When tetragonal YScMg6 in P4/mmm is calculated with r²SCAN, the bulk modulus is 44 GPa. When monoclinic CrRe2O2F7 in C2/c is calculated with r²SCAN+U, the bulk modulus is 34 GPa. We ran r²SCAN on hexagonal ZrTiZn6 in P-6m2 and found that its bulk modulus is 112 GPa. When CaAuGa2Al in Imm2 is calculated with r²SCAN, the bulk modulus is 78 GPa. We ran r²SCAN+rVV10 on monoclinic NiCoTe4 in P2/m and found that its bulk modulus is 51 GPa. We ran r²SCAN on zircon-type ScPO4 and found that its bulk modulus is 171 GPa. We ran GGA-PBEsol on trigonal HfVInN in P-3m1 and found that its bulk modulus is 156 GPa. When rhombohedral HfTi2Mo2N5 in R3m is calculated with SevenNet-l3i5 (machine-learned potential), the bulk modulus is 283 GPa.